First-principles data

formula & space group & case & method & remark & result \\
\hline
K2Pt(IO3)6 & No. 148 & electrons as charge carriers & r2SCAN with spin–orbit coupling & The electrons are so heavy that they may hop rather than move in bands, which the calculation assumes & Seebeck coefficient at 600 K (doping 1e+18 per cm³) -795 μV/K; Seebeck coefficient at 600 K (doping 1e+19 per cm³) -596 μV/K; Seebeck coefficient at 600 K (doping 1e+20 per cm³) -398 μV/K; Seebeck coefficient at 600 K (doping 1e+21 per cm³) -196 μV/K \\
Ba2Au2Ag2Sn3Ge & No. 5 & - & PBEsol & - & bulk modulus 64 GPa \\
LaBi5O9 & No. 8 & - & r2SCAN & - & mean electron mass 1.20 electron masses \\
CaCoF5 & No. 12 & - & r2SCAN+U & - & net moment 0.00 μB per atom \\
Y3Rh2Sn3 & P-62m & - & r2SCAN & - & colour CIELAB (L*) 78; colour CIELAB (a*) 2; colour CIELAB (b*) 7; colour CIELAB (C*) 7 \\
RbPaF6 & No. 67 & electrons as charge carriers & r2SCAN with spin–orbit coupling & The electrons are so heavy that they may hop rather than move in bands, which the calculation assumes & Seebeck coefficient at 300 K (doping 1e+18 per cm³) -782 μV/K; Seebeck coefficient at 300 K (doping 1e+19 per cm³) -583 μV/K; Seebeck coefficient at 300 K (doping 1e+20 per cm³) -384 μV/K; Seebeck coefficient at 300 K (doping 1e+21 per cm³) -180 μV/K \\
Sc2RuGa3 & No. 166 & - & r2SCAN & - & elastic constant (C11) 196 GPa; elastic constant (C12) 84.0 GPa; elastic constant (C13) 80.5 GPa; elastic constant (C33) 261 GPa; elastic constant (C14) 11.0 GPa \\
Ga2Al4P5As & No. 8 & +1% biaxial strain in the (001) plane & PBEsol & - & hole mass (harmonic mean over directions) 0.286 m_e; energy relative to the unstrained cell 1.886 meV/atom; mean in-plane stress, positive in tension 1.475 GPa \\
defect chalcopyrite CoGa2S4 & - & temperature: 300 & Boltzmann equation in the hybrid HSE06 & without scattering by spins & mean lattice thermal conductivity at 300 K by the Boltzmann equation in HSE06 17.55 W/(m K); lattice thermal conductivity in its worst direction at 300 K by the Boltzmann equation in HSE06 15.71 W/(m K); ratio of the best direction's lattice thermal conductivity to the worst's at 300 K by the Boltzmann equation in HSE06 1.35 \\
Ag3InAl2Se6 & I-4 & Se vacancy, site 8g at 0.23 0.26 0.12, in the growth that favours it most & r2SCAN+rVV10 with HSE06 band edges & - & formation energy with Fermi level in mid gap 1.78 eV \\
Cd2Zn3S3Se2 & No. 160 & - & r2SCAN & - & lowest optical phonon at the zone centre (negative if imaginary) 28.96 cm⁻¹ \\
La3AuSnS7 & No. 173 & - & r2SCAN & - & hole Frohlich coupling 1.98; hole polaron binding 59 meV; hole polaron mass 1.6 m_e; mean longitudinal polar phonon 29 meV \\
Co3O4 & No. 227 & start: r²SCAN & spin-polarised G0W0@r2SCAN (with PBEsol+U's spin-orbit coupling added) & - & band gap by G0W0 from r2SCAN with spin-orbit coupling 1.92 eV; splitting of the conduction edge between the spins by G0W0 from r2SCAN with spin-orbit coupling 0.00 eV; margin from the conduction edge up to the lowest empty d level by G0W0 from r2SCAN with spin-orbit coupling 0.00 eV \\
RhBiS2 & No. 166 & oxygen replacing sulfur (O_{S}), 1 in 14 & PBEsol & - & substitution energy -0.18 eV \\
K3PmDy2O6 & C2/m & - & r2SCAN shifted to the HSE06 gap & 4f levels left out & onset of direct absorption at 1 per μm 5.55 eV; theoretical onset above band gap 0.16 eV; onset of direct absorption at 10 per μm 5.71 eV; direct absorption at 589 nm 0.00 per μm; efficiency of an ideal solar cell 0.5 μm thick by direct absorption 0.0 % \\
NiPd3Sn2 & No. 72 & - & r2SCAN & - & energy of formation -0.38 eV per atom \\